First-principles data

r²SCAN with HSE06 band edges gives a substitutional F impurity at the O site in monoclinic Y2Mo4O15 (space group P2_1/c, #14) (lattice site 4e (0.28, 0.65, 0.08), growth environment where the defect forms most readily) an E_f(q = +1, E_F = E_VBM) of -1.90 eV and an E_f(q = 0, E_F = E_VBM) of 2.03 eV. DFT-r2SCAN predicts that the tetragonal HfWO4 (100) surface (space group P4/nmm, #129) (5.3 Å thick) (remark: doubtful: the cells may differ in a second way, such as a distortion that only some of them made, so their differences needn't come from the stated change) has a surface energy γ of 1.9 J/m^2. r²SCAN+U gives rhombohedral Ce7BBr12 (space group R-3, #148) an electron effective mass of 2.40 m_e. r²SCAN shifted to the HSE06 gap gives monoclinic NaYAs2O7 (space group C2, #5) a long-wavelength refractive index of 1.68, an ε_inf of 2.82, a 589 nm refractive index of 1.70, a Δn(λ → ∞) of 0.021, a Δn at 589 nm of 0.021 and an Abbe number of 52.